monoclinic PbS2Se2Sn2Zn in #8 | r2SCAN meta-GGA | avg. NN distance (S): 2.502 angstrom | avg. NN distance (Se): 2.448 angstrom
monoclinic Ga2In2S5Te in #8 | r2SCAN+D3(BJ) | avg. NN distance (S): 2.289 angstrom | avg. NN distance (Te): 2.575 angstrom